Rb3PtH5 [P4/mbm, no. 127] was studied in r2SCAN, where its cohesive energy with SOC equals 2.54 eV per atom.
Within r2SCAN, Zn2PtO4 [P4_322, no. 95] is found to have a cohesive energy with SOC of 4.02 eV per atom.
Within r2SCAN, paraelectric LiTaO3 is found to have a cohesive energy with SOC of 6.45 eV per atom.
Within r2SCAN, 2H-LiTaS2 [P6_3/mmc, no. 194] is found to have a cohesive energy with SOC of 5.18 eV per atom.
Within r2SCAN, Na6IrO6(O2) [P-1, no. 2] is found to have a cohesive energy with SOC of 3.67 eV per atom.
MnPt2Cu [P4/mmm] was studied in r2SCAN, where its cohesive energy with SOC equals 4.80 eV per atom.